Computed values

Calculations on weberite-type Ag2Te2O7 with HSE06 with spin–orbit coupling yield a undoped Seebeck coefficient (600 K) of -487 μV/K and a undoped Seebeck coefficient (900 K) of -345 μV/K. With DFT-r2SCAN, we obtain for Mg4IrCu2 (R-3m) an interband ε2 (0.5 eV) of 58, an interband ε2 (0.75 eV) of 42, an interband ε2 (1 eV) of 23, an interband ε2 (1.25 eV) of 20, an interband ε2 (1.5 eV) of 19 and an interband ε2 (2 eV) of 19. With r2SCAN+rVV10, we obtain for C14H24F4N4Ti (P-1) a nearest neighbours (H–C) of 1.08 Å, a nearest neighbours (N–C) of 1.35 Å, a nearest neighbours (C–C) of 1.36 Å and a nearest neighbours (Ti–F) of 1.85 Å. With DFT-r2SCAN, we obtain for GaIr3Y4 (Pmm2) a states at the Fermi level of 0.59 per eV per atom. Calculations on IrLa6O12 (R-3) with DFT-r2SCAN yield a bulk over shear modulus of 2.49, a longitudinal sound speed of 5.48 km/s, a transverse sound speed of 2.80 km/s, a mean sound speed of 3.14 km/s, a Debye temperature of 371 K and a minimum lattice thermal conductivity of 0.97 W/(m K). Calculations on GaAl2PAs2 (I-4m2) (-1% uniaxial strain along [001]) with DFT-r2SCAN yield a lowest optical phonon at the zone centre (negative if imaginary) of 95.63 cm⁻¹, a mean lattice thermal conductivity at 300 K of 36.56 W/(m K), a lattice thermal conductivity across the c axis at 300 K of 40.96 W/(m K) and a mean lattice thermal conductivity at 300 K with a single isotope of each element of 37.15 W/(m K). With r2SCAN+rVV10, we obtain for C7H6CdN4S2 (P2_1/c) a bulk over shear modulus of 2.14, a longitudinal sound speed of 3.66 km/s, a transverse sound speed of 1.96 km/s, a mean sound speed of 2.19 km/s, a Debye temperature of 280 K and a minimum lattice thermal conductivity of 0.78 W/(m K). Calculations on C in place of Si at the interface of PdSi(001) on Si(111) (0.65×10¹⁴ per cm²) with DFT-r2SCAN (remark: another sort of site lies lower; an idealized interface; this method failed its lab check) yield a segregation energy (from the interior of Si) of -0.46 eV, a segregation energy (from the interior of PdSi) of -1.98 eV and a shift of the electron barrier (doped less clean) of 0.00 eV. With optB88-vdW, we obtain for Ca3PdZn8 (C2/m) a density of states within about 0.4 eV of the Fermi level of 0.418 states/eV per atom. With DFT-r2SCAN, we obtain for Ir3BaSi7 (R-3c) an absorption of a small sphere in water (400 to 700 nm) of 7.1 μm²/μm³ and an absorption of a small sphere in water (700 to 1350 nm) of 3.6 μm²/μm³. With r2SCAN+rVV10, we obtain for C14H15N5O (P-1) a distance to the next valence band of 0.13 eV. Calculations on Heusler Co2FeGe (-3% biaxial strain in the (110) plane) with DFT-PBEsol yield a volume of 10.9 Å³/atom.